Calculated properties

When HgWO4 (C2/c) is calculated with HSE06, the volume of the conventional unit cell (24 atoms) is 336.0 Å³. When TiWRhAl3 (Amm2) is calculated with PBEsol, the cell volume V (Z = 2) is 176.2 Å³ and the volume per atom is 14.69 Å³. When LiO2 (#71) is calculated with HSE06, the unit cell volume is 112.8 Å³, the number of formula units Z is 4 and the volume per atom is 9.400 Å³. We ran r2SCAN+D3(BJ)-ATM on SrRuO3 (Imma) and found that its volume of the unit cell is 241.3 Å³ and its number of formula units Z is 4.